Calculated properties

KFe2P2 (I4/mmm) / DFT-r2SCAN / mass density: 3.61 g/cc / ΔE vs. competing phases: -53 meV/atom / cohesive energy (E_coh): 3.89 eV atom⁻¹
amorphous Al55Si26B19 oxide / r2SCAN+rVV10 (remark: a learned potential made the glass) / ρ: 2.64 g/cc